DFT results

r2SCAN predicts that LaYO2Te (I4mm) (at 600 K) has a median vg of heat-carrying phonons along the κ_max direction of 2.0 km s⁻¹ and a median τ of heat-carrying phonons along the κ_max direction of 1.7 ps.

r2SCAN+rVV10 gives As2C4F18N2Zn (P21/c, No. 14) an incompressibility of 16 GPa.

r2SCAN+rVV10 predicts that Br6GdSc (C2, No. 5) has a local magnetic moment on Gd of 6.97 μ_B.

r2SCAN gives O12Pu3Tl2Zn (C2/m, No. 12) a hole mass along the b-axis of 2.4 m0.

r2SCAN gives Al4MgPd5 (P4/mmm, No. 123) (ε_biax = -3% in the (100) plane) a cell volume per atom of 14 A^3/atom.

r2SCAN+U+rVV10 predicts that Bi2CuF12 (P-1) has a per-atom electron population of the occupied Bi(6s) states of 0.9, a barycentre of the filled part of the Bi 6s band referenced to the valence band edge Ev of -8.65 eV, a per-atom electron population of the occupied Bi(6p) states of 0.8, a barycentre of the filled part of the Bi 6p band referenced to the valence band edge Ev of -4.01 eV, a per-atom electron population of the occupied Cu(3d) states of 9.0 and a barycentre of the filled part of the Cu 3d band referenced to the valence band edge Ev of -2.74 eV.

r2SCAN+U predicts that Zn2FeScO5 (Pca21) has a formation energy per atom of -2.3 eV/atom.

r2SCAN predicts that Be2SSe (I-42d, No. 122) has a cell volume per atom of 16 A^3/atom.

r2SCAN gives Ni25Si9 (P-3, No. 147) a Ni–Si nearest-neighbor distance of 2.24 angstrom and a nearest-neighbour Ni–Ni distance of 2.41 angstrom.

HSE03 gives GeHfNb2Si2Ti3 (Amm2, No. 38) a calculated E_gap of 0.0 eV.

r2SCAN predicts that CaIn2Rh2 (201) (P4/mbm, No. 127) (Rh-terminated, with In beneath) has an isotropic part of the surface stress tensor (positive for tension) of 2.3 N/m.

r2SCAN+rVV10 gives AsLa3S6 (Cmc21, No. 36) (remark: without LO-TO splitting) a highest optical phonon frequency at Γ of 356 cm^-1.